PBE+D3(BJ) run on 2H-PbI2 [P-3m1] finished: unit cell volume = 125.5 Å³, number of atoms in the cell = 3
SOGGA run on TaNb2C2 [Immm] finished: volume of the conventional unit cell = 127.1 Å³, number of atoms in the cell = 10
r2SCAN+rVV10 run on CdGaON [Pca21] finished: cell volume V = 212.8 Å³, number of formula units Z = 4, volume per atom = 13.30 Å³
MACE-MPA-0 (machine-learned potential) run on Zr5Au3 [P4/mmm] finished: cell volume V = 166.9 Å³, number of atoms in the cell = 8
MACE-MPA-0 (machine-learned potential) run on Cs4TlBr5 [I4] finished: unit cell volume (20 atoms) = 957.3 Å³, volume per atom = 47.86 Å³
r2SCAN+rVV10 run on Hg2Tl6Te3 [P-1] finished: unit cell volume = 358.7 Å³, number of atoms in the cell = 11
SCAN run on Ru2IrNi [P-6m2] finished: conventional cell volume (4 atoms) = 50.71 Å³
DFT-r2SCAN run on RbLiTeO3·2H2O [P1] finished: volume of the unit cell (Z = 1) = 159.8 Å³, volume per atom = 13.32 Å³
DFT-HSE06 run on ZnYScAl [F-43m] finished: conventional cell volume (Z = 4) = 338.6 Å³, volume per atom = 21.16 Å³
PET-OMAD-S (machine-learned potential) run on cubic Laves phase ZrIr2 finished: unit cell volume = 396.3 Å³, number of formula units Z = 8
PET-OMAD-S (machine-learned potential) run on CdHg2Zn2S5 [R3m] finished: volume of the unit cell (hexagonal axes) = 679.6 Å³, number of atoms in the cell = 30
DFT (LDA) run on SrLa [Cmmm] finished: unit cell volume = 156.3 Å³, number of formula units Z = 2